Simulation summary

| crystal | space group | functional | elastic stiffness c33 [GPa] | elastic stiffness c44 [GPa] | largest local magnetic moment (spin contribution) [μ_B] |
|---|---|---|---|---|---|
| tetragonal TiTaMg2 | P4/mmm, no. 123 | GGA-PBEsol | 122.7 | 68.65 | 0.756 |